{"formula": "WTa", "sg": "Fd3̄m, no. 227", "case": "at 300 K", "xc": "DFT (r2SCAN)", "third- to second-order force ratio F_3/F_2 in percent at classical thermal displacements": 8, "four-phonon share of heat-carrying phonon scattering in per cent": 10, "coherence contribution to lattice thermal conductivity in percent": 0.00}
{"formula": "BiBaSbO₆", "sg": "P3̄1c, no. 163", "case": "at 300 K", "xc": "DFT (r2SCAN)", "third- to second-order force ratio F_3/F_2 in percent at classical thermal displacements": 14, "four-phonon share of heat-carrying phonon scattering in per cent": 6, "coherence contribution to lattice thermal conductivity in percent": 4}
{"formula": "MnDyO₃", "sg": "Pnma, no. 62", "case": "at 600 K", "xc": "r2SCAN+U", "third- to second-order force ratio F_3/F_2 in percent at classical thermal displacements": 21, "four-phonon share of heat-carrying phonon scattering in per cent": 12, "coherence contribution to lattice thermal conductivity in percent": 21}
{"formula": "alpha′-Ga₂S₃", "sg": "Cc, no. 9", "case": "at 300 K", "xc": "DFT (r2SCAN)", "third- to second-order force ratio F_3/F_2 in percent at classical thermal displacements": 17, "four-phonon share of heat-carrying phonon scattering in per cent": 11, "coherence contribution to lattice thermal conductivity in percent": 1}
{"formula": "LaInAs₂O₈", "sg": "I4̄, no. 82", "case": "at 600 K", "xc": "DFT (r2SCAN)", "third- to second-order force ratio F_3/F_2 in percent at classical thermal displacements": 20, "four-phonon share of heat-carrying phonon scattering in per cent": 22, "coherence contribution to lattice thermal conductivity in percent": 44}
{"formula": "AlSiAsSe", "sg": "P3m1, no. 156", "case": "at 300 K", "xc": "r2SCAN+rVV10", "third- to second-order force ratio F_3/F_2 in percent at classical thermal displacements": 16, "four-phonon share of heat-carrying phonon scattering in per cent": 8, "coherence contribution to lattice thermal conductivity in percent": 0.00}
{"formula": "rock-salt ScSe", "sg": "Fm3̄m, no. 225", "case": "at 300 K", "xc": "DFT (r2SCAN)", "third- to second-order force ratio F_3/F_2 in percent at classical thermal displacements": 20, "four-phonon share of heat-carrying phonon scattering in per cent": 18, "coherence contribution to lattice thermal conductivity in percent": 3}
{"formula": "CaSrSeS", "sg": "R3m, no. 160", "case": "at 300 K", "xc": "r2SCAN+rVV10", "third- to second-order force ratio F_3/F_2 in percent at classical thermal displacements": 18, "four-phonon share of heat-carrying phonon scattering in per cent": 8, "coherence contribution to lattice thermal conductivity in percent": 1}
{"formula": "Ta₂InBiO₈", "sg": "P1̄, no. 2", "case": "at 600 K", "xc": "DFT (r2SCAN)", "third- to second-order force ratio F_3/F_2 in percent at classical thermal displacements": 20, "four-phonon share of heat-carrying phonon scattering in per cent": 22, "coherence contribution to lattice thermal conductivity in percent": 54}
{"formula": "SC16 GaAs", "sg": "Pa-3", "case": "at 600 K", "xc": "DFT (r2SCAN)", "third- to second-order force ratio F_3/F_2 in percent at classical thermal displacements": 23, "four-phonon share of heat-carrying phonon scattering in per cent": 11, "coherence contribution to lattice thermal conductivity in percent": 4}
{"formula": "AuCe₂P₂O", "sg": "P1̄, no. 2", "case": "at 300 K", "xc": "DFT (r2SCAN)", "third- to second-order force ratio F_3/F_2 in percent at classical thermal displacements": 20, "four-phonon share of heat-carrying phonon scattering in per cent": 6, "coherence contribution to lattice thermal conductivity in percent": 4}
{"formula": "MoLi₆N₄", "sg": "P4₂/nmc, no. 137", "case": "at 600 K", "xc": "DFT (r2SCAN)", "third- to second-order force ratio F_3/F_2 in percent at classical thermal displacements": 23, "four-phonon share of heat-carrying phonon scattering in per cent": 9, "coherence contribution to lattice thermal conductivity in percent": 18}
{"formula": "Ag₄GeP₁₀", "sg": "R3m, no. 160", "case": "at 600 K", "xc": "DFT (r2SCAN)", "third- to second-order force ratio F_3/F_2 in percent at classical thermal displacements": 25, "four-phonon share of heat-carrying phonon scattering in per cent": 23, "coherence contribution to lattice thermal conductivity in percent": 21}
{"formula": "Mg2CdZnS4", "sg": "I-42m", "case": "at 300 K", "xc": "DFT (r2SCAN)", "third- to second-order force ratio F_3/F_2 in percent at classical thermal displacements": 21, "four-phonon share of heat-carrying phonon scattering in per cent": 10, "coherence contribution to lattice thermal conductivity in percent": 1}
{"formula": "Eu2HoTaO6", "sg": "P21/c", "case": "at 300 K", "xc": "DFT (r2SCAN)", "third- to second-order force ratio F_3/F_2 in percent at classical thermal displacements": 16, "four-phonon share of heat-carrying phonon scattering in per cent": 7, "coherence contribution to lattice thermal conductivity in percent": 11}
{"formula": "CdNaPO₄", "sg": "Pnma, no. 62", "case": "at 300 K", "xc": "DFT (r2SCAN)", "third- to second-order force ratio F_3/F_2 in percent at classical thermal displacements": 14, "four-phonon share of heat-carrying phonon scattering in per cent": 9, "coherence contribution to lattice thermal conductivity in percent": 13}
{"formula": "D019 SnNi₃", "case": "at 300 K", "xc": "DFT (r2SCAN)", "third- to second-order force ratio F_3/F_2 in percent at classical thermal displacements": 17, "four-phonon share of heat-carrying phonon scattering in per cent": 9, "coherence contribution to lattice thermal conductivity in percent": 4}
{"formula": "RuNd₃O₇", "sg": "Amm2, no. 38", "case": "at 300 K", "xc": "DFT (r2SCAN)", "third- to second-order force ratio F_3/F_2 in percent at classical thermal displacements": 15, "four-phonon share of heat-carrying phonon scattering in per cent": 19, "coherence contribution to lattice thermal conductivity in percent": 31}
{"formula": "Mg3In2Se6", "sg": "R3", "case": "at 300 K", "xc": "r2SCAN+rVV10", "third- to second-order force ratio F_3/F_2 in percent at classical thermal displacements": 21, "four-phonon share of heat-carrying phonon scattering in per cent": 9, "coherence contribution to lattice thermal conductivity in percent": 2}
{"formula": "YAgTeSe", "sg": "P21", "case": "at 300 K", "xc": "r2SCAN+rVV10", "third- to second-order force ratio F_3/F_2 in percent at classical thermal displacements": 23, "four-phonon share of heat-carrying phonon scattering in per cent": 15, "coherence contribution to lattice thermal conductivity in percent": 18}
{"formula": "ZnHg₂Te₃", "sg": "Cc, no. 9", "case": "at 300 K", "xc": "r2SCAN+rVV10", "third- to second-order force ratio F_3/F_2 in percent at classical thermal displacements": 25, "four-phonon share of heat-carrying phonon scattering in per cent": 34, "coherence contribution to lattice thermal conductivity in percent": 16}
{"formula": "Fe₄CoMgO₈", "sg": "R3m, no. 160", "case": "at 600 K", "xc": "r2SCAN+U", "third- to second-order force ratio F_3/F_2 in percent at classical thermal displacements": 23, "four-phonon share of heat-carrying phonon scattering in per cent": 8, "coherence contribution to lattice thermal conductivity in percent": 8}
{"formula": "Y₂GeO₇C", "sg": "P1̄, no. 2", "case": "at 300 K", "xc": "DFT (r2SCAN)", "third- to second-order force ratio F_3/F_2 in percent at classical thermal displacements": 13, "four-phonon share of heat-carrying phonon scattering in per cent": 9, "coherence contribution to lattice thermal conductivity in percent": 12}
{"formula": "La₂OSe₂", "sg": "P2₁/c, no. 14", "case": "at 600 K", "xc": "DFT (r2SCAN)", "third- to second-order force ratio F_3/F_2 in percent at classical thermal displacements": 23, "four-phonon share of heat-carrying phonon scattering in per cent": 9, "coherence contribution to lattice thermal conductivity in percent": 23}
{"formula": "M-NbNdO₄", "case": "at 600 K", "xc": "DFT (r2SCAN)", "third- to second-order force ratio F_3/F_2 in percent at classical thermal displacements": 20, "four-phonon share of heat-carrying phonon scattering in per cent": 23, "coherence contribution to lattice thermal conductivity in percent": 29}
{"formula": "Fe₈CoZn₃O₁₆", "sg": "P4̄m2, no. 115", "case": "at 300 K", "xc": "r2SCAN+U", "third- to second-order force ratio F_3/F_2 in percent at classical thermal displacements": 17, "four-phonon share of heat-carrying phonon scattering in per cent": 5, "coherence contribution to lattice thermal conductivity in percent": 3}
{"formula": "BaH₂SiP₄O₁₄", "sg": "P1̄, no. 2", "case": "at 600 K", "xc": "DFT (r2SCAN)", "third- to second-order force ratio F_3/F_2 in percent at classical thermal displacements": 19}
{"formula": "Sc₂CaTe₄", "sg": "P2/m, no. 10", "case": "at 600 K", "xc": "r2SCAN+rVV10", "third- to second-order force ratio F_3/F_2 in percent at classical thermal displacements": 27, "four-phonon share of heat-carrying phonon scattering in per cent": 12, "coherence contribution to lattice thermal conductivity in percent": 8}
{"formula": "SnGa₄Ba₄Se₁₂", "sg": "P4̄2₁c, no. 114", "case": "at 300 K", "xc": "r2SCAN+rVV10", "third- to second-order force ratio F_3/F_2 in percent at classical thermal displacements": 19, "four-phonon share of heat-carrying phonon scattering in per cent": 10, "coherence contribution to lattice thermal conductivity in percent": 20}
{"formula": "Sr4SbAsO", "sg": "I4mm", "case": "at 600 K", "xc": "r2SCAN+rVV10", "third- to second-order force ratio F_3/F_2 in percent at classical thermal displacements": 24, "four-phonon share of heat-carrying phonon scattering in per cent": 18, "coherence contribution to lattice thermal conductivity in percent": 16}